Task: estimate the r2SCAN result for Nb2Ni3Ga (Fmmm).
Answer: cell volume V 640.8 Å³, number of formula units Z 8 and volume per atom 13.35 Å³

Q: What does r2SCAN give for MnFe2Sn3 (Cmmm)?
A: The cell volume V (Z = 2) is 224.4 Å³ and the volume per atom is 18.70 Å³.

Task: estimate the r2SCAN result for B2 RuTi.
Answer: cell volume V (Z = 1) 28.93 Å³ and volume per atom 14.46 Å³

Task: estimate the PBEsol result for Cd2SrRb2O4 (C2/m).
Answer: cell volume V (18 atoms) 351.3 Å³